Simulation summary

Pd4B (space group C2/c, #15) by DFT (r2SCAN) -> cell volume 272.0 Å³, number of formula units Z 4, volume per atom 13.60 Å³
marcasite-type iridium dinitride by DFT-PBEsol -> unit cell volume (Z = 2) 54.39 Å³, volume per atom 9.065 Å³
LiZnP (space group F-43m) by DFT-PBE -> volume of the unit cell 190.0 Å³, number of formula units Z 4, volume per atom 15.84 Å³
rutile WO2 (space group P42/mnm) by DFT-PBEsol -> volume of the conventional unit cell 65.93 Å³, number of atoms in the cell 6
molybdenum(IV) fluoride (MoF4) (space group P2_1/c, #14) by r²SCAN+U+rVV10 -> volume of the conventional unit cell 129.0 Å³, number of formula units Z 2
AuBi2Te (space group R-3m, #166) by r²SCAN+rVV10 -> cell volume (hexagonal axes, Z = 3) 343.6 Å³
YMn2CmO3Se2 (space group C222, #21) by DFT (r2SCAN) -> unit cell volume (36 atoms) 622.8 Å³
C10H34N4Na2O22P4 (space group P-1, #2) by rVV10 (remark: doubtful: the cell isn't fully relaxed) -> unit-cell volume 675.6 Å³, number of atoms in the cell 76
HgGaSe2Br (space group P2/m, #10) by DFT-PBEsol -> volume of the conventional unit cell 135.6 Å³, number of formula units Z 1
TaNbAsP (space group Cm, #8) by DFT (r2SCAN) -> cell volume V 266.5 Å³, number of formula units Z 4, volume per atom 16.66 Å³
Ta2WRu (space group P4/mmm, #123) by PET-OMat-S (machine-learned potential) -> unit cell volume (4 atoms) 66.11 Å³, volume per atom 16.53 Å³
Pt2B (space group P63/mmc) by DFT (r2SCAN) -> volume of the conventional unit cell (Z = 2) 76.75 Å³, volume per atom 12.79 Å³
Si2SnGe (space group Cc) by MS-PBEl -> unit cell volume (16 atoms) 385.8 Å³
Zr2CoP (space group P2_1/m, #11) by DFT (r2SCAN) -> volume of the conventional unit cell 133.5 Å³, number of atoms in the cell 8
Cs2TiSe4 (space group C2/m, #12) by r²SCAN+rVV10 -> cell volume V 1011 Å³, number of formula units Z 4
Mo3WSe12 (space group P-1) by hybrid DFT (HSE06) -> cell volume 362.1 Å³, number of formula units Z 1
Pd5GeP (space group P4/mmm, #123) by vdW-DF3-opt2 -> volume of the conventional unit cell (7 atoms) 105.1 Å³
sphalerite zinc telluride by DFT-PBEsol -> volume of the conventional unit cell (Z = 4) 223.7 Å³
TaNb3Cr3 (space group P6mm, #183) by DFT-PBEsol -> unit-cell volume 105.6 Å³, number of formula units Z 1
Sc2Te3 (space group C2/c) by hybrid DFT (HSE06) -> unit cell volume (20 atoms) 601.9 Å³, volume per atom 30.09 Å³
hcp indium metal (space group P6_3/mmc, #194) by SevenNet-l3i5 (machine-learned potential) (remark: doubtful: it relaxed to a cell whose proportions differ from the given one's by over 8%) -> volume of the unit cell 55.51 Å³, number of atoms in the cell 2
TaNbS5 (space group I4mm) by DFT-PBEsol -> unit-cell volume 470.1 Å³, number of atoms in the cell 14, volume per atom 33.58 Å³
monoclinic aluminum orthoniobate (space group C2/m, #12) by DFT (LDA) -> volume of the conventional unit cell (24 atoms) 277.2 Å³
Y3AgAl3Si2 (space group P-62m, #189) by DFT (r2SCAN) -> cell volume V (Z = 1) 179.0 Å³